DFT results

Zn₃BeTe₄ (P4̄3m) / DFT-r2SCAN / unit cell volume: 216.2 Å³ / number of atoms in the cell: 8
Mn2Co4AlSn (R-3m) / PET-OMat-S (machine-learned potential) / unit cell volume (hexagonal axes): 299.1 Å³ / number of formula units Z: 3 / volume per atom: 12.46 Å³
Co₃Ni₄B₃ (P6₃mc) / DFT-PBEsol / volume of the conventional unit cell: 177.0 Å³ / number of atoms in the cell: 20
Sr₂Rh₃Zn (R3̄m) / DFT-r2SCAN / unit cell volume (hexagonal axes): 343.3 Å³ / number of formula units Z: 3
NaCuMn2F8 (P-1) / DFT-r2SCAN / unit cell volume: 150.2 Å³ / number of formula units Z: 1
C₂H₂N₂O (Pnma) / PET-OMat-S+D3(BJ) (machine-learned potential) (remark: doubtful: it relaxed to a cell whose proportions differ from the given one's by over 8%) / cell volume V (Z = 4): 316.9 Å³
wurtzite SiGe (P63mc) / DFT-PBE / unit-cell volume (4 atoms): 88.29 Å³ / volume per atom: 22.07 Å³
BaSr2Sn3O9 (P4/mmm) / SevenNet-l3i5 (machine-learned potential) / cell volume V (15 atoms): 212.4 Å³
YAlGe (P6̄m2) / DFT (LDA) / volume of the conventional unit cell (Z = 1): 58.56 Å³
SbSBr (Pnma) / r²SCAN-L / unit-cell volume: 338.5 Å³ / number of formula units Z: 4 / volume per atom: 28.21 Å³
Cs₂KRbTe₆ (Cm) / DFT-r2SCAN / unit-cell volume: 874.4 Å³ / number of formula units Z: 2
CaTa2Al4 (I4/mmm) / DFT-r2SCAN / unit cell volume (14 atoms): 261.2 Å³
Hf₂ZrTiO₈ (C222) / r²SCAN+D3(BJ) / unit-cell volume: 320.5 Å³ / number of atoms in the cell: 24 / volume per atom: 13.36 Å³
TiRh₄ (I4/mmm) / LAK / volume of the unit cell: 149.7 Å³ / number of formula units Z: 2
SiSn (R3̄m) / DFT-r2SCAN / cell volume (hexagonal axes, 12 atoms): 324.8 Å³
rock-salt YbS (Fm-3m) / revTPSS / conventional cell volume: 166.6 Å³ / number of formula units Z: 4 / volume per atom: 20.83 Å³
LiAlSi (F4̄3m) / PET-OMAD-S (machine-learned potential) / cell volume (12 atoms): 205.2 Å³
AlGa₆As₇ (R3m) / DFT-PBEsol / volume of the conventional unit cell (hexagonal axes): 954.4 Å³ / number of atoms in the cell: 42 / volume per atom: 22.72 Å³
ScAlO₃ (P2₁/m) / DFT-HSE06 / volume of the conventional unit cell: 118.2 Å³ / number of atoms in the cell: 10 / volume per atom: 11.82 Å³
CuIr2O5 (C2/c) / DFT-r2SCAN / unit cell volume (32 atoms): 346.9 Å³
La₂Se₃S (Imm2) / DFT-PBEsol / cell volume V: 332.6 Å³ / number of atoms in the cell: 12 / volume per atom: 27.72 Å³
BaOs2Si2 (Fddd) / DFT-r2SCAN / unit cell volume: 820.0 Å³ / number of atoms in the cell: 40
Y₂HfN₃ (P3̄m1) / DFT-r2SCAN / unit cell volume (Z = 1): 80.52 Å³ / volume per atom: 13.42 Å³
vysotskite (PdS) (P42/m) / DFT-r2SCAN / volume of the unit cell: 279.5 Å³ / number of atoms in the cell: 16
WCr (Imma) / DFT-r2SCAN / unit-cell volume (Z = 4): 109.9 Å³ / volume per atom: 13.74 Å³
crystalline borazine (B₃N₃H₆) / r²SCAN+rVV10 / unit cell volume: 434.4 Å³ / number of atoms in the cell: 48
NiPtO₃ (P2₁/c) / r²SCAN+U / unit cell volume: 820.0 Å³ / number of atoms in the cell: 80
Th₂FeIr₅B₂ (P4/mbm) / DFT-r2SCAN / cell volume: 310.6 Å³ / number of formula units Z: 2
Cu₂ZnMn(AsO₄)₂ (Pmma) / r²SCAN+U / unit cell volume: 319.2 Å³ / number of formula units Z: 2
Cd₂SSe (P3m1) / DFT-PBE / unit cell volume: 111.7 Å³ / number of formula units Z: 1 / volume per atom: 27.93 Å³
RbKS₅ (Cm) / DFT (LDA) / unit cell volume: 368.8 Å³ / number of atoms in the cell: 14 / volume per atom: 26.35 Å³
Pb₂WO₅ (C2/m) / PET-OMat-S (machine-learned potential) / unit cell volume (Z = 4): 604.5 Å³ / volume per atom: 18.89 Å³